PBEsol+SOC predicts that tetragonal Pt2RhSn (space group P4/mmm) has a superconducting energy gap of 0.022 meV, a superconducting London penetration depth of 69 nm, a coherence length in the superconducting state of 2000 nm, a Sommerfeld constant γ including the electron-phonon factor (1 + λ) of 9.7 mJ/(K² mol of formula units), a total DOS at the Fermi level (both spins) of 0.74 per eV per atom and a plasma frequency of 3.4 eV.

DFT (r2SCAN) predicts that tetragonal Nb2Si (space group I4/mcm) has a superconducting energy gap of 0.049 meV, a superconducting London penetration depth of 71 nm, a coherence length in the superconducting state of 1000 nm, a Sommerfeld constant γ including the electron-phonon factor (1 + λ) of 5.7 mJ/(K² mol of formula units), a total DOS at the Fermi level (both spins) of 0.58 per eV per atom and a plasma frequency of 3.3 eV.